Computed values

Calculations on PbCd15Se16 [Im-3m] with r2SCAN, harmonic yield a lowest optical phonon at Γ (negative if imaginary) by r2SCAN of -18 cm⁻¹, a highest phonon at Γ without the LO shift by r2SCAN of 168 cm⁻¹, a lowest phonon among the waves that double the cell (negative if imaginary) by r2SCAN of -38 cm⁻¹, a most imaginary phonon (negative, or 0 if there is none) by r2SCAN of -38 cm⁻¹ and a top of the phonon spectrum by r2SCAN of 172 cm⁻¹.
With r2SCAN, harmonic, we obtain for the sodium lanthanum gold oxide NaLa$_2$AuO$_6$ [P2$_1$/c, No. 14] (element: Au) a lowest optical phonon at Γ (negative if imaginary) by r2SCAN of 71 cm⁻¹, a highest phonon at Γ without the LO shift by r2SCAN of 616 cm⁻¹, a lowest phonon among the waves that double the cell (negative if imaginary) by r2SCAN of 50 cm⁻¹, a most imaginary phonon (negative, or 0 if there is none) by r2SCAN of 0 cm⁻¹, a top of the phonon spectrum by r2SCAN of 653 cm⁻¹ and a mean phonon frequency by r2SCAN of 309 cm⁻¹.
With r2SCAN, harmonic, we obtain for Zr$_4$N$_5$Te [P-3m1, No. 164] a lowest optical phonon at Γ (negative if imaginary) by r2SCAN of 57 cm⁻¹, a highest phonon at Γ without the LO shift by r2SCAN of 689 cm⁻¹, a lowest phonon among the waves that double the cell (negative if imaginary) by r2SCAN of 31 cm⁻¹ and a top of the phonon spectrum by r2SCAN of 773 cm⁻¹.
With r2SCAN, harmonic, we obtain for the calcium nickel oxide CaNi$_2$O$_4$ [Pnma, No. 62] a lowest optical phonon at Γ (negative if imaginary) by r2SCAN of 83 cm⁻¹, a highest phonon at Γ without the LO shift by r2SCAN of 596 cm⁻¹, a lowest phonon among the waves that double the cell (negative if imaginary) by r2SCAN of 50 cm⁻¹, a most imaginary phonon (negative, or 0 if there is none) by r2SCAN of 0 cm⁻¹, a top of the phonon spectrum by r2SCAN of 596 cm⁻¹ and a mean phonon frequency by r2SCAN of 340 cm⁻¹.
With r2SCAN+rVV10, harmonic, we obtain for PbGeTe2 [R3m] a lowest optical phonon at Γ (negative if imaginary) by r2SCAN of 38 cm⁻¹, a highest phonon at Γ without the LO shift by r2SCAN of 146 cm⁻¹, a lowest phonon among the waves that double the cell (negative if imaginary) by r2SCAN of 32 cm⁻¹, a most imaginary phonon (negative, or 0 if there is none) by r2SCAN of 0 cm⁻¹, a top of the phonon spectrum by r2SCAN of 159 cm⁻¹ and a mean phonon frequency by r2SCAN of 82 cm⁻¹.
Calculations on the hafnium cadmium boride Hf$_3$CdB$_4$ [P-6m2, No. 187] with r2SCAN, harmonic yield a lowest optical phonon at Γ (negative if imaginary) by r2SCAN of 71 cm⁻¹, a highest phonon at Γ without the LO shift by r2SCAN of 800 cm⁻¹, a lowest phonon among the waves that double the cell (negative if imaginary) by r2SCAN of 25 cm⁻¹, a most imaginary phonon (negative, or 0 if there is none) by r2SCAN of 0 cm⁻¹, a top of the phonon spectrum by r2SCAN of 800 cm⁻¹ and a mean phonon frequency by r2SCAN of 380 cm⁻¹.